Computed values

- Cd3SeTe2 (P-4m2): PBEsol unit-cell volume 384.7 Å³, number of atoms in the cell 12
- Ir3Au (No. 139): MACE-MPA-0 (machine-learned potential) unit-cell volume 119.4 Å³, number of atoms in the cell 8, volume per atom 14.92 Å³
- Ti2Se3 (R-3c): OFR2 unit-cell volume (hexagonal axes, Z = 6) 604.1 Å³
- SrMg2Sn2 (No. 129): PBEsol unit-cell volume (Z = 2) 273.2 Å³
- fcc Ar (No. 225): HSE06+D3 unit-cell volume 170.6 Å³, number of atoms in the cell 4, volume per atom 42.66 Å³
- ilmenite CdTiO3: LDA unit-cell volume (hexagonal axes, Z = 6) 339.7 Å³
- Ta2Si6CGe7 (P3m1): PET-OMat-S (machine-learned potential) unit-cell volume (Z = 1) 330.1 Å³, volume per atom 20.63 Å³
- Sb3GaP4 (No. 6): PBEsol unit-cell volume (Z = 1) 199.0 Å³, volume per atom 24.87 Å³
- Li6Y3Si5 (Immm): PBE unit-cell volume (28 atoms) 488.9 Å³, volume per atom 17.46 Å³
- Sr2InAl3 (No. 194): PBE unit-cell volume 304.1 Å³, number of formula units Z 2
- Hf2GeSb (No. 194): r2SCAN unit-cell volume 175.9 Å³, number of formula units Z 2
- KSnBr3 (Pnma): HSE06 unit-cell volume 721.4 Å³, number of formula units Z 4, volume per atom 36.07 Å³